Computed values

zircon ScVO4, temperature: 300
functional: r2SCAN+U
c-axis lattice thermal conductivity at 300 K from the Boltzmann transport equation with r2SCAN+U: 3.55 W/m·K